Within PBEsol, cubic Cu4MgTa in F-43m, #216 is found to have a volume of 13.5 Å³ per atom.
Within r2SCAN, tetragonal Ac2GeMoO8 in I-4, #82 is found to have an electric field gradient Vzz at Ge of 1.59 ×10²¹ V/m², a ηQ(Ge) of 0.00, an absolute value of the nuclear quadrupole coupling constant of germanium of 7.52 MHz, a frequency of the uppermost Ge NQR line of 1.25 MHz, an electric field gradient Vzz at Mo of 8.99 ×10²¹ V/m² and a ηQ(Mo) of 0.00.
hexagonal Be2Zr in P6/mmm, #191 was studied in r2SCAN, where its energy width ΔE of the hyperbolic window equals 0.00 eV and its avg. Im ε_inter for λ from 800 to 2500 nm equals 26.
Within r2SCAN, orthorhombic ScZr4 in Imma, #74 is found to have a single-crystal elastic constant C44 of 25.8 GPa, a single-crystal elastic constant C55 of 46.2 GPa and a single-crystal elastic constant C66 of 53.0 GPa.
trigonal Al2NP in P3m1, #156 (+0.8% biaxial strain in the (11-20) plane) was studied in PBEsol (remark: without LO-TO splitting), where its ω_max(Γ) equals 633 cm^-1.
orthorhombic Cu5Li5Na4SiTe9 in C2221, #20 was studied in HSEsol, where its net magnetization equals 0.00 Bohr magnetons per atom.
Within r2SCAN with HSE06 band edges, Al at the Si position (AlSi) in melilite-type strontium zinc silicate (remark: further charges may be stable) is found to have a spectral width of the emission at T = 300 K (e⁻ capture, initial q = 0) of 0.72 eV.
Within DD-RSH-CAM, C on N's site in Li6NBr3 in Ibca (site 8a at 0 0 0) is found to have a transition level ε(0/1+) measured from the VBM of 2.32 eV, a transition level ε(0/1+) measured down from the CBM of 2.63 eV, a transition level ε(1−/0) measured from the VBM of 3.67 eV and a transition level ε(1−/0) measured down from the CBM of 1.28 eV.
triclinic C14H15NO4 in P-1, #2 was studied in r2SCAN+rVV10, where its electron effective mass at 3° from the b axis equals 6.5 m_e and its mn* at 8° to the bc-plane normal equals 44 m_e.
Within r2SCAN, rhombohedral Mn3NiP12Th in R-3, #148 (remark: the magnetic order is undecided) is found to have a largest atomic magnetic moment of 1.26 μB, a magnetization of 0.05 T, an abs(P(EF)) of 92 % and a magnetic energy difference ΔE = E_other − EFM (lowest-energy other order) of 4 meV per magnetic atom.
Within r2SCAN, YbFeOSe in P63mc is found to have an energy above the hull (EAH) of 161 meV per atom, an E_coh of 4.84 eV atom⁻¹, a volumetric mass density of 7.52 g cm⁻³ and a DFT+SOC formation energy of -1.823 eV atom⁻¹.
manganese orthosilicate olivine was studied in r2SCAN+U, where its hole effective mass along the b axis equals 1.7 m_e, its c-axis hole mass mh,c equals 4.1 m_e and its effective mass of holes in the a direction equals 39 m_e.
Within r2SCAN+rVV10, triclinic CuF8H2Sn in P-1, #2 is found to have a minimum hydrogen–fluorine bond distance d_min of 1.01 Å, a minimum copper–fluorine bond distance d_min of 1.88 Å and a minimum tin–fluorine bond distance d_min of 1.90 Å.
O vacancy in BaSb2O6 in P-31m was studied in HSE06 (remark: further charges may be stable), where its transition level ε(0/2+) measured from the VBM equals 2.75 eV, its transition level ε(0/2+) measured down from the CBM equals 2.08 eV, its transition level ε(1−/0) measured from the VBM equals 4.54 eV, its transition level ε(1−/0) measured down from the CBM equals 0.29 eV, its transition level ε(2−/1−) measured from the VBM equals 4.73 eV and its transition level ε(2−/1−) measured down from the CBM equals 0.10 eV.
LaCu13 in Fm-3c was studied in r2SCAN, where its shear modulus of elasticity equals 42.1 GPa, its Young modulus equals 114 GPa, its Poisson's coefficient ν equals 0.35, its volumetric mass density equals 8.48 g cm⁻³, its bulk modulus −V(∂P/∂V) equals 131 GPa and its universal anisotropy factor AU equals 0.05.
A (0001) slab of hexagonal CLu2MnN2O3 in P-6m2, #187 was studied in r2SCAN+rVV10, where its surface energy equals 0.76 J m-2.
A H interstitial (H(i)) in triclinic GeLiSe2 in P-1, #2 was studied in r2SCAN with HSE06 band edges (remark: further charges may be stable), where its transition level ε(1−/1+) measured from the VBM equals 1.48 eV and its transition level ε(1−/1+) measured down from the CBM equals 0.59 eV.
Within SevenNet-0+D3(BJ) (machine-learned potential), orthorhombic CdCs2Te2 in Ibam, #72 is found to have a volume of 44.7 Å³ per atom.
Within r2SCAN+U, triclinic CaCr2O14P4 in P1, #1 is found to have an energy above the hull (EAH) of 19 meV per atom and a volumetric mass density of 3.32 g cm⁻³.
CuGePO in R3m was studied in r2SCAN, where its minimum optical phonon frequency ω_min at the Γ point (imaginary modes negative) equals 23.76 cm^-1.
monoclinic Ag2Te3Ti in C2/m, #12 was studied in r2SCAN+rVV10, where its bulk modulus divided by modulus of rigidity equals 2.33, its longitudinal wave speed cL equals 3.13 km s⁻¹, its transverse wave speed cT equals 1.64 km s⁻¹, its Debye sound velocity vD equals 1.83 km s⁻¹, its Debye temperature (ΘD) equals 184 K and its minimum lattice contribution to the thermal conductivity equals 0.40 W m-1 K-1.
A configurationally random alloy of Sr2V0.25Ti0.75O4 in I4/mmm, #139 was studied in HSE06, where its calculated E_gap equals 2.73 eV.
Within r2SCAN+rVV10, amorphous As30Ge24S20Te26 (remark: a learned potential made the glass) is found to have a harmonic lattice specific heat CV at 500 K of 0.307 J/g·K and a harmonic lattice specific heat CV at 600 K of 0.309 J/g·K.
orthorhombic Sr3As4(010)/trigonal CaMg2Bi2(10-11) was studied in r2SCAN+rVV10, where its work of separation equals 0.620 J m-2, its closest atomic contact across the interface equals 2.70 Å and its interfacial dipole energy equals -0.689 eV.
Within rVV10, triclinic C16H48Ge4Al2P2 in P-1, #2 (remark: doubtful) is found to have a me* of 2.91 m_e.
Within r2SCAN, monoclinic AcCe2LaN4 in P2/m, #10 is found to have a ρλ along the worst axis of 49.6 ×10⁻¹⁶ Ω m².
Within r2SCAN, trigonal BaCuO6Te in P312, #149 is found to have an energy above the hull (EAH) of 67 meV per atom, an E_coh of 4.21 eV atom⁻¹, a volumetric mass density of 5.32 g cm⁻³ and a DFT+SOC formation energy of -1.400 eV atom⁻¹.
Within r2SCAN+rVV10, C at the O position (CO) (next to 4 La) in pyrochlore-type lanthanum zirconate (1 in 28) is found to have an energy of substitution of 10.07 eV.
wurtzite-stannite Cu2GeMnSe4 was studied in r2SCAN, where its net magnetization equals 0.00 Bohr magnetons per atom.
tetragonal MoPt in P4/mmm, #123 was studied in r2SCAN, where its ΔHf equals -0.28 eV atom⁻¹.
hexagonal GaMn3 in P63/mmc, #194 was studied in HSE06, where its calculated E_gap equals 0.00 eV. Experimentally, GaMn3 (tetragonal DO22, I4/mmm) has a band gap of 0 eV (a metal, no gap).
Within r2SCAN with HSE06 band edges, Cl on O's site in Sr3W2O9 in C2/c (site 8f at 0.16 0.01 0.41) (remark: further charges may be stable) is found to have a no. of unpaired electrons for defect charge +1 of 0.00 and a no. of unpaired electrons for defect charge 0 of 1.